Computed values

Pd2MnSn [Fm-3m]
functional: PBE0
lattice constant a: 6.425 Å
experiment: a = 6.38 Å (L21, 298 K)

PtSrSi$_{2}$ [Cmcm, No. 63]
functional: r²SCAN
bulk modulus: 99 GPa

C$_{16}$H$_{14}$O$_{2}$S [P$\bar{1}$, No. 2]
functional: r2SCAN+rVV10
energy above hull: 200 meV/atom
cohesive energy: 5.09 eV/atom
density: 1.41 g/cm³

GaAlIn2Se6 [P1]
functional: MS2
remark: doubtful: it includes the strain energy of another functional's geometry
formation energy: -0.7 eV/atom

Al$_{2}$GaB$_{2}$N$_{5}$ [Imm2, No. 44], zinc atom occupying a gallium lattice site, 1/5 substitution
functional: GGA-PBEsol
remark: doubtful: the moment doesn't fit the electron count, so bands are partly filled on this k-mesh
computed widest gap near the Fermi level: 2.417 eV
computed gap between filled and empty levels: 0.000 eV

AuAsS [Pca2$_{1}$, No. 29], hole-type charge carriers
functional: HSE06 with spin–orbit coupling
Seebeck coefficient at 300 K (doping 1e+18 per cm³): 550 μV/K
Seebeck coefficient at 300 K (doping 1e+19 per cm³): 353 μV/K
Seebeck coefficient at 300 K (doping 1e+20 per cm³): 170 μV/K
Seebeck coefficient at 300 K (doping 1e+21 per cm³): 42 μV/K

GeAsSe(001) with a CoSn(10$\bar{1}$0) overlayer
functional: r2SCAN+rVV10
remark: this method failed a lab check: work of separation
work of separation: 0.948 J/m²

VIn$_{3}$O$_{6}$ [R$\bar{3}$, No. 148], start: r²SCAN+U
functional: G₀W₀@r2SCAN+U with spin-orbit coupling
splitting of the conduction edge between the spins by G0W0 from r2SCAN+U with spin-orbit coupling: 0.09 eV

V$_{3}$NaO$_{7}$ [C2, No. 5]
functional: r2SCAN+U
formation energy: -2.4 eV/atom

Sc2Ti [C2/m]
functional: r²SCAN
magnetic moment: 0.0 μB/atom

Hg$_{5}$STe$_{4}$ [Imm2, No. 44]
functional: GGA-PBEsol
shear modulus (Hill average): 14.20 GPa
Young's modulus (Hill average): 38.45 GPa
Poisson's ratio (Hill average): 0.354
longitudinal speed of sound in a polycrystal: 2.820 km/s
transverse speed of sound in a polycrystal: 1.340 km/s
elastic Debye temperature: 140.7 K

BiTeO4 [C2], O vacancy, site 4c at 0.1 0.3 0.36, in the growth that favours it most
functional: r2SCAN with HSE06 band edges
remark: further charges may be stable
formation energy with Fermi level in mid gap: 0.83 eV